Task: estimate the vdW-DF-C09 result for rhombohedral Cd₄SnS₅ (R3̄m).
Answer: conventional cell volume (hexagonal axes, 30 atoms) 622.2 Å³

Task: estimate the HSE06+D3(BJ) result for monoclinic C₂H₁₂Ga₂N₂ (P2₁/c).
Answer: unit cell volume (Z = 2) 339.3 Å³ and volume per atom 9.425 Å³